First-principles data

1. Mo$_{4}$O$_{11}$ in Pc: HSE06 hybrid DFT computed smallest direct band-gap energy E$_{g}$,dir 0.70 eV
2. Gd3NiAlS7 in P63: HSE06 hybrid DFT computed smallest direct band-gap energy E$_{g}$,dir 2.98 eV
3. PaNiCeS$_{4}$ in P$\bar{1}$: r2SCAN meta-GGA computed smallest direct band-gap energy E$_{g}$,dir 0.08 eV, computed band gap with SOC 0.07 eV
4. Al$_{3}$CsGeSb$_{2}$ in P4$_{2}$/mmc: HSE06 hybrid DFT computed smallest direct band-gap energy E$_{g}$,dir 0.54 eV, theoretical density 4.17 g/cm^3
5. NaSrAlH2F4 in P321: HSE06 hybrid DFT computed smallest direct band-gap energy E$_{g}$,dir 4.80 eV, computed band gap with SOC 4.80 eV
6. InGeTe3 in P-31m: HSE06 hybrid DFT computed smallest direct band-gap energy E$_{g}$,dir 1.30 eV, computed band gap with SOC 0.77 eV
7. ZrS3 in P21/m: r2SCAN meta-GGA computed smallest direct band-gap energy E$_{g}$,dir 1.53 eV [measured: smallest direct gap = 2.57 eV (ZrSe3 type, single crystal, E perpendicular to b, optical absorption)]
8. VTiCrS$_{4}$ in Cm: HSE06 hybrid DFT computed smallest direct band-gap energy E$_{g}$,dir 1.55 eV